* ZrV2O4 (P4122, no. 91): r2SCAN+U calculated band gap 1.64 eV